r²SCAN+U run on Li5VO(PO4)2 in Ibam finished: number of 3d electrons per vanadium atom in filled states = 3.2, barycentre of the filled part of the V 3d band referenced to the valence band edge Ev = -2.47 eV, number of 3p electrons per phosphorus atom in filled states = 1.1, barycentre of the filled part of the P 3p band referenced to the valence band edge Ev = -6.93 eV, number of 2p electrons per oxygen atom in filled states = 5.1, barycentre of the filled part of the O 2p band referenced to the valence band edge Ev = -4.50 eV
r²SCAN run on tetragonal BaPuO2N in P4/mmm finished: mn* parallel to the (001) plane = 16 m0, electron effective mass along c = 6.5 m0
PBEsol with spin–orbit coupling run on MoSi2-type TaNi2 finished: maximum phonon energy = 34 meV
HSE run on monoclinic titanium tin oxide Ti2Sn3O10 in P21 finished: ΔEf = -2.3 eV per atom
r²SCAN run on monoclinic silver chromium titanium sulfide AgCrTiS4 in P2 finished: bulk modulus B = 59 GPa
r²SCAN shifted to the HSE06 gap run on rhombohedral La2(CN2)3 in R-3c finished: ordinary-ray index of refraction at a wavelength of 589 nm = 1.71, n (E ∥ c, λ = 589 nm) = 2.26
r²SCAN+DMFT at 600 K with a fixed double counting run on tetragonal intermetallic NiRh3 in I4/mmm, double counting: fixed, bands: r2scan, kelvin: 600 finished: minimum of the magnetic-ion character at the VBM and at the CBM (DMFT, 0 if gapless or if the gap is set by a wide band) = 0.00 %
r²SCAN+rVV10 run on tetragonal Fr3Ca2I2Cl5 in I4/mmm finished: modulus of the iodine nuclear quadrupole coupling e²Qq/h = 132 MHz, highest I NQR frequency = 39.7 MHz
Meep, on r²SCAN+rVV10 with the gap of HSE06 run on monoclinic Sb4O5Cl2 in P21/c finished: wire-grid polarizer extinction ratio at 193 nm = 34.0 dB, 193 nm transmittance as a wire-grid polarizer = 26 %
HSE06 with spin–orbit coupling run on rhombohedral yttrium bromide YBr3 in R-3, holes finished: (S²σ/τ)_max at room temperature = 5.3 ×10¹⁰ W/(m K² s), (S²σ/τ)_max at T = 600 K = 13 ×10¹⁰ W/(m K² s), (S²σ/τ)_max at T = 900 K = 18 ×10¹⁰ W/(m K² s)
HSE run on trigonal strontium yttrium sulfide SrY2S3 in P-3m1, P3m1-type order, 33% pairs of dissimilar atoms finished: calculated energy band gap = 0.0 eV
r²SCAN run on Sc3Pt4Zn in P4/mmm finished: elastic stiffness C11 = 208 GPa, elastic stiffness C12 = 155 GPa, elastic stiffness C13 = 113 GPa, elastic stiffness C33 = 257 GPa, elastic stiffness C44 = 53.7 GPa, elastic stiffness C66 = 79.8 GPa
r²SCAN run on tetragonal zirconium vanadium chromium arsenide Zr4V3CrAs4 in P4/mmm finished: largest local moment = 2.98 Bohr magnetons, magnetic polarization J = 0.00 T, magnitude of the spin polarisation P at the Fermi energy = 0.00 %, FM stabilisation energy against the most favourable competing order = -107 meV per magnetic atom
r²SCAN run on monoclinic intermetallic Sr4RhPt in C2/c (remark: metallic, and in good metals electrons carry most of the heat) finished: K/G = 2.36, speed of sound (longitudinal) = 2.98 km/s, shear-wave speed cs = 1.55 km/s, vm = 1.73 km/s, Debye temperature θD = 162 K, minimum lattice thermal conductivity κ_min = 0.33 W/(m K)
r²SCAN run on tetragonal intermetallic LaNiAl5 in P4/mmm finished: La-5d N(EF) per eV per La atom = 0.47, La-4f N(EF) per eV per La atom = 0.14, Ni-3d N(EF) per eV per Ni atom = 0.31, Al-3p N(EF) per eV per Al atom = 0.25
r²SCAN+rVV10 run on monoclinic barium lanthanum selenide BaLa5Se6 in C2/m finished: average interband contribution to Im(ε) in the 800–2500 nm range = 2.9